La3CuZn2 (P4/mmm) by r²SCAN → K_0 52 GPa